{"formula": "monoclinic Ba4BiBr5", "sg": "P2/m, No. 10", "xc": "r2SCAN+rVV10", "volume of the conventional unit cell [Å³]": 399.1, "number of atoms in the cell": 10}
{"formula": "orthorhombic In4NSb3", "sg": "Amm2, No. 38", "xc": "r2SCAN meta-GGA", "volume of the conventional unit cell [Å³]": 469.9, "number of atoms in the cell": 16, "volume per atom [Å³]": 29.37}